{"formula": "AlAs2GaIn3Sb3", "sg": "Cm", "xc": "HSE", "volume of the conventional unit cell [Å³]": 596.2, "number of formula units Z": 2, "volume per atom [Å³]": 29.81}
{"formula": "BeSb2", "sg": "I41/amd", "xc": "r²SCAN", "conventional cell volume [Å³]": 322.0, "number of atoms in the cell": 12}
{"formula": "SiZr", "sg": "Cmmm", "xc": "PET-OMat-S (machine-learned potential)", "volume of the unit cell (Z = 2) [Å³]": 72.78}
{"formula": "AgCl4Sc", "sg": "P2/m", "xc": "PBE+D3(BJ)", "cell volume [Å³]": 148.0, "number of formula units Z": 1}
{"formula": "AgPmS3Sr", "sg": "P21/m", "xc": "r²SCAN", "volume of the unit cell [Å³]": 297.5, "number of formula units Z": 2}
{"formula": "FeO6TiTl2", "sg": "R3", "xc": "r2SCAN+U", "unit cell volume (hexagonal axes, 30 atoms) [Å³]": 357.9, "volume per atom [Å³]": 11.93}
{"formula": "AsBa4ISe2", "sg": "P2/m", "xc": "PET-MAD-S 1.6+D3(BJ) (machine-learned potential)", "unit cell volume [Å³]": 303.6, "number of atoms in the cell": 8}
{"formula": "Au2CoMn2NNi3", "sg": "Fmm2", "xc": "SevenNet-l3i5 (machine-learned potential)", "remark": "doubtful: it relaxed to a cell whose proportions differ from the given one's by over 8%", "cell volume V [Å³]": 451.4, "number of formula units Z": 4}
{"formula": "Se8Sn2TaV", "sg": "P-1", "xc": "r2SCAN+rVV10", "conventional cell volume [Å³]": 294.1, "number of formula units Z": 1}
{"formula": "TaNbAs2P2", "sg": "P-1", "xc": "PET-MAD-S 1.6 (machine-learned potential)", "volume of the conventional unit cell [Å³]": 205.6, "number of formula units Z": 2}
{"formula": "F2Pb", "sg": "P4/nmm", "xc": "HSE", "unit cell volume (6 atoms) [Å³]": 95.55, "volume per atom [Å³]": 15.93}
{"formula": "Sr6Se2Te3S", "sg": "Cm", "xc": "r²SCAN", "cell volume V [Å³]": 806.4, "number of atoms in the cell": 24}
{"formula": "GeLiRh2", "sg": "Fm-3m", "xc": "r2SCAN-L", "unit cell volume (16 atoms) [Å³]": 205.4, "volume per atom [Å³]": 12.84}
{"formula": "Ca2Cu3O5", "sg": "Cmmm", "xc": "rev-vdW-DF2", "cell volume [Å³]": 236.8, "number of atoms in the cell": 20}
{"formula": "Li4Si3Zn5", "sg": "P-6m2", "xc": "r2SCAN+rVV10", "unit cell volume [Å³]": 171.1, "number of atoms in the cell": 12, "volume per atom [Å³]": 14.26}
{"formula": "Rh3V", "sg": "P63/mmc", "xc": "optB88-vdW", "volume of the unit cell [Å³]": 110.5, "number of atoms in the cell": 8}
{"formula": "Cl5Mn2Rb", "sg": "Cmcm", "xc": "r2SCAN+U+rVV10", "unit cell volume (Z = 4) [Å³]": 789.8, "volume per atom [Å³]": 24.68}
{"formula": "BaBr6HgNp", "sg": "P312", "xc": "r2SCAN+rVV10", "unit-cell volume [Å³]": 372.6, "number of atoms in the cell": 9}
{"formula": "Cu2Li2Pd", "sg": "R-3m", "xc": "PET-OMat-S (machine-learned potential)", "volume of the conventional unit cell (hexagonal axes) [Å³]": 190.0, "number of atoms in the cell": 15}
{"formula": "CuMg2Zr3", "sg": "P4/mmm", "xc": "r²SCAN", "unit cell volume (Z = 1) [Å³]": 123.0}
{"formula": "orthorhombic PtSi", "sg": "Pnma", "xc": "OFR2", "volume of the conventional unit cell (Z = 4) [Å³]": 119.9, "volume per atom [Å³]": 14.99}
{"formula": "LiMnPd2", "sg": "Fm-3m", "xc": "MACE-MPA-0 (machine-learned potential)", "cell volume (Z = 4) [Å³]": 229.8}
{"formula": "AlAs4Ga5P2", "sg": "R3", "xc": "r²SCAN", "volume of the unit cell (hexagonal axes, 36 atoms) [Å³]": 788.9}
{"formula": "CsHfO5Ta", "sg": "P21/m", "xc": "r²SCAN", "unit cell volume (16 atoms) [Å³]": 279.0, "volume per atom [Å³]": 17.44}